Computed values

1. Fe3Ni in #123: r²SCAN reflectance at a wavelength of 450 nm 57 %, reflectance at a wavelength of 550 nm 53 %, reflectance at a wavelength of 633 nm 56 %, reflectance at a wavelength of 650 nm 56 %